{"formula": "Ga6N3AsP2", "sg": "P31m", "xc": "DFT-LDA", "unit cell volume [Å³]": 185.7, "number of atoms in the cell": 12}
{"formula": "CoNi2", "sg": "P-3m1", "xc": "MEAM (force field)", "unit cell volume [Å³]": 32.91, "number of formula units Z": 1}
{"formula": "Ba5Sc2NbO9Br2", "sg": "P4mm", "xc": "r²SCAN+rVV10", "unit cell volume (19 atoms) [Å³]": 341.6, "volume per atom [Å³]": 17.98}
{"formula": "MgLuNi2P2", "sg": "P-3m1", "xc": "GGA-PBEsol", "volume of the conventional unit cell (6 atoms) [Å³]": 89.61, "volume per atom [Å³]": 14.94}
{"formula": "Ru2AlSi", "sg": "Fm-3m", "xc": "GGA-PBEsol", "unit cell volume [Å³]": 201.2, "number of formula units Z": 4}
{"formula": "LiN", "sg": "Pmmm", "xc": "r²SCAN", "unit cell volume (Z = 2) [Å³]": 36.12, "volume per atom [Å³]": 9.030}
{"formula": "gadolinium disulfide (GdS2)", "sg": "P2_1/c", "xc": "r²SCAN+rVV10", "unit-cell volume [Å³]": 245.4, "number of formula units Z": 4}
{"formula": "Nb3W5", "sg": "Cmmm", "xc": "HISS", "volume of the unit cell (16 atoms) [Å³]": 261.2}
{"formula": "magnesium ditantalate (MgTa2O6)", "sg": "P4_2/mnm", "xc": "r²SCAN", "cell volume (Z = 2) [Å³]": 205.2}
{"formula": "C49 titanium digermanide", "xc": "r²SCAN", "unit cell volume [Å³]": 192.9, "number of formula units Z": 4}
{"formula": "PbCd2Te3", "sg": "Cc", "xc": "r²SCAN", "unit cell volume (24 atoms) [Å³]": 922.0}
{"formula": "UTi3Tc4", "sg": "Pmmm", "xc": "r²SCAN", "unit cell volume (Z = 1) [Å³]": 125.7}
{"formula": "aluminium molybdate (Al2Mo3O12)", "sg": "R-3c", "xc": "r²SCAN+U", "cell volume (hexagonal axes, Z = 6) [Å³]": 1639}
{"formula": "KNaLiVSe4", "sg": "I-4", "xc": "r²SCAN", "conventional cell volume [Å³]": 439.6, "number of atoms in the cell": 16}
{"formula": "ordered In0.5Ga0.5PO4", "sg": "C2", "xc": "PBE0", "cell volume V [Å³]": 378.9, "number of atoms in the cell": 24}
{"formula": "CeCuHf2N4", "sg": "Cmcm", "xc": "r²SCAN", "cell volume V (Z = 4) [Å³]": 393.4}
{"formula": "Cd3Mg2S5", "sg": "R3m", "xc": "r²SCAN", "volume of the conventional unit cell (hexagonal axes) [Å³]": 729.2, "number of formula units Z": 3}
{"formula": "CaY2Pd", "sg": "P4/mmm", "xc": "MACE-MPA-0 (machine-learned potential)", "unit cell volume [Å³]": 119.2, "number of formula units Z": 1}
{"formula": "ordered Mo0.375W0.625", "sg": "Cmmm", "xc": "r²SCAN", "cell volume V [Å³]": 252.8, "number of atoms in the cell": 16}
{"formula": "Ti2Si3C5", "sg": "Cm", "xc": "r²SCAN", "unit cell volume (Z = 2) [Å³]": 228.5, "volume per atom [Å³]": 11.43}
{"formula": "TaVMo2", "sg": "C2/m", "xc": "AM05", "unit cell volume [Å³]": 121.8, "number of atoms in the cell": 8, "volume per atom [Å³]": 15.22}
{"formula": "pyrope (Mg3Al2Si3O12)", "xc": "optB88-vdW", "volume of the conventional unit cell (160 atoms) [Å³]": 1530, "volume per atom [Å³]": 9.560}
{"formula": "elemental manganese (Mn)", "sg": "Fm-3m", "xc": "SevenNet-0 (machine-learned potential)", "cell volume V [Å³]": 43.18, "number of atoms in the cell": 4, "volume per atom [Å³]": 10.80}
{"formula": "Pb2HgO2Cl2", "sg": "C2/m", "xc": "MACE-MPA-0 (machine-learned potential)", "unit-cell volume [Å³]": 320.9, "number of formula units Z": 2}